Calculated properties

1. Re6CN (#187): r2SCAN volume of the conventional unit cell (8 atoms) 98.64 Å³
2. MnPbSnO5 (C2/m): PBE+U volume of the conventional unit cell (32 atoms) 497.6 Å³, volume per atom 15.55 Å³
3. Mn5Nd2B4 (#55): PBE volume of the conventional unit cell (Z = 2) 263.3 Å³, volume per atom 11.97 Å³
4. Cu4AlTa (#216): EAM (force field) volume of the conventional unit cell 325.6 Å³, number of atoms in the cell 24
5. CuFeSc2O6 (Amm2): r2SCAN+U volume of the conventional unit cell 220.8 Å³, number of atoms in the cell 20, volume per atom 11.04 Å³
6. NiIr8 (#139): SevenNet-l3i5 (machine-learned potential) volume of the conventional unit cell 256.7 Å³, number of atoms in the cell 18
7. Ir2B (#43): r2SCAN volume of the conventional unit cell 585.1 Å³, number of atoms in the cell 48
8. Nb5Mo4Fe (P4/mmm): PBEsol volume of the conventional unit cell 158.5 Å³, number of atoms in the cell 10
9. Ge2ZrTiO6 (Pm): PBEsol volume of the conventional unit cell (10 atoms) 131.7 Å³
10. In27SbP26 (#216): r2SCAN+rVV10 volume of the conventional unit cell 5571 Å³, number of formula units Z 4
11. AuLi2KO2 (#44): PBE volume of the conventional unit cell (Z = 2) 191.2 Å³
12. ZnBeGe2N4 (#39): PET-OMAD-S (machine-learned potential) volume of the conventional unit cell 328.5 Å³, number of atoms in the cell 32, volume per atom 10.27 Å³
13. InAgTe2O8 (#12): r2SCAN volume of the conventional unit cell (24 atoms) 383.9 Å³, volume per atom 16.00 Å³
14. GaIn2Sc2La (#139): r2SCAN volume of the conventional unit cell (Z = 4) 570.8 Å³, volume per atom 23.78 Å³
15. ZnMgLa2 (#123): r2SCAN volume of the conventional unit cell 114.8 Å³, number of formula units Z 1, volume per atom 28.71 Å³
16. MoYO3 (#62): r2SCAN+U volume of the conventional unit cell 247.4 Å³, number of atoms in the cell 20
17. Hg3Lu2Y (#123): SevenNet-l3i5 (machine-learned potential) volume of the conventional unit cell 149.8 Å³, number of atoms in the cell 6, volume per atom 24.96 Å³
18. ordered PbSi0.5Ge1.5 (#156): PET-OMat-S (machine-learned potential) volume of the conventional unit cell 353.0 Å³, number of atoms in the cell 12
19. Bi2ScNaSb2 (#38): r2SCAN volume of the conventional unit cell 337.2 Å³, number of atoms in the cell 12, volume per atom 28.10 Å³
20. ordered Hf0.75Ti0.25O2 (#121): r2SCAN volume of the conventional unit cell 261.5 Å³, number of atoms in the cell 24
21. TiZrHfCN2 (#38): PBE volume of the conventional unit cell (24 atoms) 275.8 Å³, volume per atom 11.49 Å³
22. GaMg2AgS4 (#121): SevenNet-0 (machine-learned potential) volume of the conventional unit cell 363.1 Å³, number of atoms in the cell 16, volume per atom 22.70 Å³
23. Be5Te3Se2 (#119): r2SCAN volume of the conventional unit cell 407.6 Å³, number of formula units Z 2, volume per atom 20.38 Å³
24. TlLiNaPO4 (#82): WC volume of the conventional unit cell (Z = 2) 211.7 Å³